PdAgTlBr<sub>6</sub> in R3 was studied in r2SCAN+rVV10, where its unit cell volume (hexagonal axes) equals 737.6 Å³, its number of atoms in the cell equals 27 and its volume per atom equals 27.32 Å³.
Ti2InAl in P4/mmm was studied in MACE-MPA-0 (machine-learned potential), where its unit cell volume equals 70.17 Å³ and its number of formula units Z equals 1.
Cu<sub>3</sub>Co<sub>3</sub>FeNb in P-4m2 was studied in MACE-MPA-0 (machine-learned potential), where its unit cell volume (8 atoms) equals 97.33 Å³ and its volume per atom equals 12.17 Å³.
Within HSE06, TlLu<sub>2</sub>F<sub>7</sub> in Cmmm is found to have a cell volume V of 335.6 Å³, a number of atoms in the cell of 20 and a volume per atom of 16.78 Å³.